## Ga2O3 (P63/mmc)
DFT-r2SCAN results
bulk modulus: 216 GPa
lab value: Ga2O3 (β, C2/m): bulk modulus 185 GPa (Voigt average from measured single-crystal stiffnesses)

## Pd6Si (P4/mmm)
DFT-r2SCAN results
bulk modulus: 178 GPa

## Zr11Os4 (Fm-3m)
DFT-r2SCAN results
bulk modulus: 143 GPa

## CaPd2In7 (I4/mmm)
DFT-r2SCAN results
bulk modulus: 65 GPa